First-principles data

SevenNet-l3i5 (machine-learned potential) gives hexagonal Cd3SeC3 [P-6m2, hexagonal] a unit-cell volume (Z = 1) of 118.9 Å³.
r²SCAN gives monoclinic NaBaCd4As4 [P2/m, monoclinic] a unit-cell volume of 265.1 Å³, a number of atoms in the cell of 10 and a volume per atom of 26.51 Å³.
r2SCAN+rVV10 predicts that monoclinic ordered IrAs0.5P1.5 [P21, monoclinic] has a unit-cell volume of 188.6 Å³ and a number of atoms in the cell of 12.
r2SCAN+rVV10 predicts that orthorhombic C2H7N7O3 [Fdd2, orthorhombic] has a unit-cell volume (304 atoms) of 2973 Å³.
r²SCAN gives triclinic La3Fe2Re2O12 [P1, triclinic] a unit-cell volume (Z = 1) of 241.7 Å³.
BEEF-vdW gives SrC2 [P42/mnm] a unit-cell volume of 126.4 Å³ and a number of atoms in the cell of 6.
r2SCAN+rVV10 gives rhombohedral ZnInAsSe [R3m, rhombohedral] a unit-cell volume (hexagonal axes, Z = 3) of 306.1 Å³.
r²SCAN predicts that monoclinic Ca(SCN)2 (calcium thiocyanate) [C2/c, monoclinic] has a unit-cell volume of 485.0 Å³ and a number of atoms in the cell of 28.
r²SCAN predicts that cubic Sr3GeO5 [P-43m, cubic] has a unit-cell volume of 150.0 Å³ and a number of formula units Z of 1.
MACE-MPA-0 (machine-learned potential) predicts that triclinic Na4SnO4 (sodium orthostannate) [P-1, triclinic] has a unit-cell volume of 281.1 Å³ and a number of atoms in the cell of 18.
r²SCAN gives hexagonal ZrPd2Zn [P63/mmc, hexagonal] a unit-cell volume (8 atoms) of 135.7 Å³.
r²SCAN gives tetragonal SrCa2AgN [P4/mmm, tetragonal] a unit-cell volume of 124.0 Å³ and a number of formula units Z of 1.
LDA+U gives Mg3BeSe2Te2 [R3m] a unit-cell volume (hexagonal axes, 24 atoms) of 626.2 Å³.
PET-MAD-S 1.6+D3(BJ) (machine-learned potential) gives Cd4ZnSTe4 [R3m] a unit-cell volume (hexagonal axes) of 934.2 Å³ and a number of formula units Z of 3.
r2SCAN+rVV10 predicts that CuHgInTe3 [C222] has a unit-cell volume (Z = 4) of 753.1 Å³.
GGA-PBEsol predicts that monoclinic Ca5Pt4 [C2/m, monoclinic] has a unit-cell volume (18 atoms) of 419.9 Å³.
r²SCAN predicts that cubic ZrTiZn4 [F-43m, cubic] has a unit-cell volume of 376.6 Å³, a number of formula units Z of 4 and a volume per atom of 15.69 Å³.
PET-OMat-S (machine-learned potential) predicts that hexagonal MoNi5 [P-62m, hexagonal] has a unit-cell volume (Z = 1) of 68.83 Å³.
GGA-PBEsol gives tetragonal InAl2P3 [I-4m2, tetragonal] a unit-cell volume of 263.6 Å³ and a number of formula units Z of 2.
LDA predicts that rhombohedral GeSb2Te4 (GST-124) [R3m, rhombohedral] has a unit-cell volume (hexagonal axes) of 637.6 Å³ and a number of atoms in the cell of 21.
GGA-PBEsol predicts that cubic Ag3NO4 [P-43m, cubic] has a unit-cell volume of 101.3 Å³ and a number of formula units Z of 1.
GGA-PBEsol predicts that ε-tantalum(III) nitride [P-62m, hexagonal] has a unit-cell volume of 67.27 Å³, a number of atoms in the cell of 6 and a volume per atom of 11.21 Å³.
r²SCAN predicts that trigonal KAg4F3 [P-3m1, trigonal] has a unit-cell volume of 293.9 Å³ and a number of formula units Z of 2.
MACE-MPA-0+D3(BJ) (machine-learned potential) predicts that AgPb2ClBr4 [C2/m] has a unit-cell volume of 442.3 Å³ and a number of formula units Z of 2.
r²SCAN predicts that SiSn [Fm-3m] has a unit-cell volume of 177.2 Å³ and a number of formula units Z of 4.
AM05 gives rhombohedral ordered PbS0.5Se0.5 [R-3m, rhombohedral] a unit-cell volume (hexagonal axes, 12 atoms) of 327.6 Å³.
OFR2 gives YAu2As2 [P-3m1] a unit-cell volume (5 atoms) of 105.3 Å³ and a volume per atom of 21.07 Å³.
PET-MAD-S 1.6 (machine-learned potential) predicts that CrB-type zirconium monosilicide has a unit-cell volume of 141.5 Å³ and a number of formula units Z of 4.
r²SCAN gives SrLaScGeO6 [R3] a unit-cell volume (hexagonal axes, Z = 3) of 364.2 Å³.
GGA-PBEsol predicts that alpha-sodium monouranate has a unit-cell volume (14 atoms) of 193.8 Å³.
LDA gives rhombohedral SrPdBr6 [R-3, rhombohedral] a unit-cell volume (hexagonal axes) of 667.5 Å³ and a number of atoms in the cell of 24.
r²SCAN gives cubic Ta3Ag [Pm-3n, cubic] a unit-cell volume (Z = 2) of 141.7 Å³.